{"formula": "Ga4Al3P4As3", "sg": "R3m", "xc": "DFT (LDA)", "electron effective mass [m₀]": 0.13}
{"formula": "Sc7In", "sg": "Fm-3m", "xc": "PET-OMAD-S (machine-learned potential)", "Hill shear modulus [GPa]": 17.97, "Young's modulus (Voigt–Reuss–Hill average) [GPa]": 48.34, "single-crystal elastic constant C11 [GPa]": 57.54, "single-crystal elastic constant C12 [GPa]": 49.15, "single-crystal elastic constant C44 [GPa]": 41.92, "ν (Hill average)": 0.345}
{"formula": "LiAgUCl6", "sg": "P-31c", "xc": "hybrid DFT (HSE06)", "calculated smallest direct gap [eV]": 3.09}
{"formula": "junction between LaAlO3 and Ag0.5Na0.5SbO3, (001) orientation, at the in-plane lattice constant of Ag0.5Na0.5SbO3", "xc": "a dielectric-dependent hybrid with spin–orbit coupling", "remark": "this method failed a lab check: barrier for electrons", "electron barrier from the first layer into the second layer [eV]": -3.347}
{"formula": "CaCd3Cl8", "sg": "R-3m", "xc": "r2SCAN+rVV10 shifted to the HSE06 gap", "refractive index at 589 nm (E ⊥ c)": 1.84, "nc(589 nm)": 1.80}
{"formula": "ThOs2Si2", "sg": "I4/mmm", "xc": "DFT (r2SCAN)", "superconducting transition temperature for μ* = 0.10 [K]": 0.23, "superconducting transition temperature for μ* = 0.16 [K]": 0.00}
{"formula": "Ag2BeSiS4", "sg": "I-4", "xc": "Boltzmann equation in r2SCAN", "ratio of coherence conductivity κc to total lattice thermal conductivity κL at 300 K (BTE with the r2SCAN functional) [%]": 13.74, "maximum-to-minimum directional phonon thermal conductivity ratio at 300 K from the r²SCAN functional": 1.24, "lattice thermal conductivity along the least conductive direction at 300 K (r2SCAN) [W/m-K]": 1.21, "mean relative phonon linewidth at 300 K (r2SCAN) [%]": 3.7, "direction-averaged lattice contribution to the thermal conductivity at 300 K from Boltzmann transport theory at the r2SCAN level [W/m-K]": 1.40}
{"formula": "magnesium chromate(VI) (MgCrO4)", "sg": "C2/m", "xc": "DFT (r2SCAN)", "high-frequency relative permittivity": 3.38, "ionic dielectric constant": 4.05, "refractive index": 1.84, "double refraction": 0.053, "normal-incidence reflectivity from ε∞": 0.087, "αe [Å³ per formula unit]": 7.82}
{"formula": "CaNdAlO4", "sg": "Pnma", "xc": "hybrid DFT (HSE06)", "remark": "without spin-orbit coupling", "electron Fermi-surface complexity factor calculated with the HSE06 hybrid functional": 1, "effective mass m* of electrons along the axis of smallest mass from the HSE06 hybrid functional [m₀]": 0.52, "me* (HSE06, heaviest direction) [m₀]": 0.54, "HSE06 minimum direct CB1–CB2 splitting near the CBM [eV]": 0.89, "assured HSE06 conduction-band complexity factor": 1, "assured electron DOS mass mde calculated with the HSE06 hybrid functional [m₀]": 0.52}
{"formula": "La3BeInS7", "sg": "P63", "xc": "DFT (r2SCAN)", "vib. free energy (50 K) [meV per atom]": 37, "vib. free energy (100 K) [meV per atom]": 33, "vib. free energy (200 K) [meV per atom]": 16, "vib. free energy (298 K) [meV per atom]": -12, "vib. free energy (600 K) [meV per atom]": -138, "vib. free energy (1000 K) [meV per atom]": -364}
{"formula": "Y5Mg4Cu", "sg": "P4/mmm", "xc": "DFT (r2SCAN)", "volume per atom [Å³ per atom]": 26.2}
{"formula": "La3YCu4", "sg": "P4/mmm", "xc": "DFT (r2SCAN)", "stiffness coefficient c11 [GPa]": 91.1, "stiffness coefficient c12 [GPa]": 43.3, "stiffness coefficient c13 [GPa]": 45.1, "stiffness coefficient c33 [GPa]": 97.2, "stiffness coefficient c44 [GPa]": 22.3, "stiffness coefficient c66 [GPa]": 27.1}
{"formula": "PdAu3In2", "sg": "C2/m", "xc": "DFT (r2SCAN)", "mean atoms-in-molecules (AIM) basin volume for Pd [Å^3]": 19.5, "mean atoms-in-molecules (AIM) basin volume for Au [Å^3]": 19.8, "mean atoms-in-molecules (AIM) basin volume for In [Å^3]": 17.1}
{"formula": "trirutile-type lithium hexafluorogermanate", "case": "Sb dopant on a Ge site", "xc": "r2SCAN with HSE06 band edges", "ZPL (h⁺ capture at q = 0) [eV]": 5.41, "Franck–Condon shift for hole capture at charge 0 [eV]": 2.06, "avg. phonon energy (h⁺ capture at q = 0) [meV]": 66, "lower bound on the Huang–Rhys factor S for hole capture in charge state 0": 31.2, "PL peak position for radiative hole capture by the 0 charge state [eV]": 3.35}
{"formula": "Ag2SnTe2S", "sg": "Cmc21", "xc": "G0W0 with spin-orbit coupling", "calculated band-gap energy [eV]": 0.44}
{"formula": "Cu3InSe4", "sg": "I-42m", "xc": "hybrid DFT (HSE06)", "density of states N(E) averaged over approximately EF ± 0.2 eV [states/eV per atom]": 0.532}